First-principles data

| Compound | Space group | Method | Remark | Result | experiment |
|---|---|---|---|---|---|
| CaAlSiO$_4$(OH) | P2$_1$2$_1$2$_1$, orthorhombic | r²SCAN | - | E$_{hull}$ 0.0 meV/atom; cohesive energy of the solid 5.93 eV/atom; calculated density 3.43 g/cc | density 3.42 g/cm³ (vuagnatite, calculated from unit cell, X-ray density) |
| C$_{13}$H$_{13}$ClN$_4$O$_6$ | P-1, triclinic | r2SCAN+rVV10 | - | E$_{hull}$ 518 meV/atom; cohesive energy of the solid 4.65 eV/atom; calculated density 1.65 g/cc | - |
| As2S5 | C2/c | r2SCAN+rVV10 | - | E$_{hull}$ 67 meV/atom; cohesive energy of the solid 3.13 eV/atom; calculated density 2.92 g/cc | - |
| La$_4$PdGa$_3$ | Pmm2, orthorhombic | r²SCAN | - | E$_{hull}$ 37 meV/atom; cohesive energy of the solid 4.23 eV/atom; calculated density 6.63 g/cc | - |
| NaMnZr$_2$F$_{11}$ | C2/m, monoclinic | r2SCAN+U | - | E$_{hull}$ 1 meV/atom; calculated density 3.52 g/cc | - |
| K$_2$LiIrH$_6$ | P-3m1, trigonal | r²SCAN | - | E$_{hull}$ 0.0 meV/atom; cohesive energy of the solid 2.97 eV/atom; calculated density 3.37 g/cc; formation energy with SOC -0.530 eV/atom | - |
| Cs$_5$AgAs$_2$ | R-3m, rhombohedral | r2SCAN+rVV10 | - | E$_{hull}$ 0.0 meV/atom; cohesive energy of the solid 2.14 eV/atom; calculated density 4.89 g/cc | - |
| Pr3Si2O7Cl3 | P21 | r²SCAN | 4f levels left out | E$_{hull}$ 1 meV/atom; calculated density 4.81 g/cc | - |